First-principles data

compound & symmetry & theory & result \\
\hline
FePdAu & I4mm & r²SCAN & NN Fe–Pd separation 2.63 angstrom; NN Fe–Au separation 2.74 angstrom \\
GaZn3LuO6 & R3m & r²SCAN & NN Ga–O separation 1.92 angstrom; NN Zn–O separation 1.95 angstrom; NN Lu–O separation 2.21 angstrom \\